Calculated properties

Crystal & Space group & System & Functional & Remark & Result \\
\hline
V2Pd3Pt3 & Pmmm & on the lattice of Nb2Pd3Pt3 & DFT-HSE06 & - & near-Fermi-level density of states (DOS, window half-width ≈ 0.2 eV) 0.585 states/eV per atom; DOS spin polarization near E$_F$ 27.39 %; max. atomic spin moment m$_s$ 2.033 μB \\
CaAgSi3 & I4mm & - & DFT-PBEsol & doubtful & c-axis Drude plasma frequency 2.609 eV; ρλ along the c-axis 51.79 10⁻¹⁶ Ω m² \\
cubic Mg1 Ni2 Ta1 & Fm$\bar{3}$m & - & DFT-r2SCAN & - & elastic tensor component C$_{44}$ 86.65 GPa; ν$_{VRH}$ 0.324; polycrystalline longitudinal sound velocity 5.176 km/s; v$_t$ (polycrystal) 2.643 km/s; elastic Debye temperature θ$_D$ 367.8 K \\
Cr2F5 & C2/c & - & r2SCAN+U & - & mass per unit volume 3.70 g/cm^3; signed distance to the hull of all other phases (positive above) 10 meV atom⁻¹ \\
hexagonal Dy1 Mn6 Sn6 & P6/mmm & - & DFT-r2SCAN & - & electronic DOS at the Fermi energy 0.53 per eV per atom \\
monoclinic Bi1 S2 & C2/m & - & r2SCAN+rVV10 & - & calculated lowest direct bandgap 1.25 eV \\
Ag14GaGe & Amm2 & neutral O interstitial, 32-atom cell, from the pure elements & DFT (LDA) & doubtful: it includes the strain energy of another functional's geometry & formation energy -1.89 eV \\
orthorhombic MnCoSi & - & at T = 600 K & DFT-r2SCAN & metallic, and in good metals electrons carry most of the heat; by PBEsol, their part is 13 W/(m K) at 300 K; the lattice part leaves out scattering by electrons, so may be too high & κ$_L$ along a 5.1 W/m-K; κ$_L$ along b 6.4 W/m-K; lattice thermal conductivity along the c axis 7.2 W/m-K \\
orthorhombic Al3 Ir2 Rh1 & Cmmm & - & HISS+SOC & - & mean atomic volume 13.1 Å³ per atom \\
Sr2CrSnO6 & C2/m & - & r2SCAN+U & - & avg. Bader vol. (Sr) 15.5 Å³; avg. Bader vol. (Cr) 6.7 Å³; avg. Bader vol. (Sn) 9.3 Å³; avg. Bader vol. (O) 12.6 Å³ \\
tetragonal Hf1 Pd14 Zn1 & P4/mmm & - & DFT-r2SCAN & - & avg. Bader vol. (Hf) 11.9 Å³; avg. Bader vol. (Pd) 15.6 Å³; avg. Bader vol. (Zn) 11.3 Å³ \\
tetragonal Ag3 Al1 Te4 & I$\bar{4}$2m & - & r2SCAN+rVV10 & - & unscreened free-carrier plasma energy ħω_p 2.95 eV; lowest plasmon energy 1.91 eV; extent of the optically clear region above the plasmon energy 0.00 eV; solar energy absorption of an opaque layer 58 %; T$_{lum}$ (film thickness 10 nm) 91 %; hyperbolic bandwidth 0.00 eV \\